First-principles data

* CeMgCu4 [F-43m]: r2SCAN unit-cell volume (24 atoms) 378.7 Å³
* BeCN₂ [I4̄m2]: r2SCAN unit-cell volume 75.60 Å³, number of formula units Z 2